DFT results

ordered Cs0.5Li0.5Cl (space group C2/c)
functional: r2SCAN+rVV10
vibrational entropy (50 K): 15.2 J/(mol K)
vibrational entropy (100 K): 34.2 J/(mol K)
vibrational entropy (200 K): 60.6 J/(mol K)
vibrational entropy (298 K): 78.4 J/(mol K)
vibrational entropy (600 K): 111.6 J/(mol K)
vibrational entropy (1000 K): 136.8 J/(mol K)

BaAuInO4 (space group Pnna)
functional: PET-MAD, harmonic, at constant volume, on a structure that the potential relaxed and DFT didn't
harmonic heat capacity at 298 K by a learned potential: 142.8 J/(mol K)